The (110) surface of HeLu2Hf2O7 in Fd-3m was studied in DFT (r2SCAN), where its surface energy equals 1.03 J/m2.
Within r2SCAN+SOC, a tetragonal Cu5Ta(101) slab in P4/mmm (7.8-Å-thick slab) (remark: doubtful: it includes the strain energy of another functional's geometry) is found to have a surface energy of 2.03 J/m2.
a tetragonal Cu2SnTh2(201) slab in P4/mbm was studied in DFT (r2SCAN), where its surface energy equals 1.17 J/m2.
a hexagonal Al2CoSc6(10-10) slab in P-62m (outermost layer Sc, subsurface Al) was studied in DFT (r2SCAN), where its surface energy equals 1.34 J/m2.
a tetragonal Cr2RuV3(101) slab in P4/mmm (11.0-Å-thick slab) was studied in DFT (LDA) (remark: doubtful: it includes the strain energy of another functional's geometry), where its surface energy equals 3.74 J/m2.
Within DFT (r2SCAN), an orthorhombic CoCu4Pt2(010) slab in Immm (7.2-Å-thick slab) is found to have a surface energy of 1.88 J/m2.
Within DFT (r2SCAN), a β-YF3-type F3Sm(111) slab is found to have a surface energy of 0.84 J/m2.
Within SevenNet-l3i5 (machine-learned potential), the (110) surface of CdGaNO in Pca21 (8.9 Å film) is found to have a surface energy of 1.24 J/m2.
Within DFT (r2SCAN), an orthorhombic HfPd4Pt3(100) slab in Immm (9.8-Å-thick slab) is found to have a surface energy of 2.01 J/m2.
a tetragonal PbSSe2Sn2(110) slab in I4/mmm (14.8-Å-thick slab) was studied in DFT (LDA) (remark: doubtful: it includes the strain energy of another functional's geometry), where its surface energy equals 0.41 J/m2.
a tetragonal BiInMgSn(110) slab in P4mm (14.6-Å-thick slab) was studied in DFT-PBEsol, where its surface energy equals 0.45 J/m2.
a tetragonal Ba3O5Si(301) slab in I4/mcm was studied in DFT (r2SCAN) (remark: may be polar), where its surface energy equals 0.89 J/m2.
Within r2SCAN+rVV10, a triclinic Ge4Se14Y5(010) slab in P1 is found to have a surface energy of 0.52 J/m2.
a hexagonal Al3IrNb2(10-10) slab in P63/mmc was studied in DFT (r2SCAN), where its surface energy equals 1.92 J/m2.
a tetragonal AlIn2P3(100) slab in I-4m2 was studied in DFT (r2SCAN), where its surface energy equals 0.81 J/m2.
Within DFT (r2SCAN), a rhombohedral Fe8VZr3(01-18) slab in R3m is found to have a surface energy of 2.43 J/m2.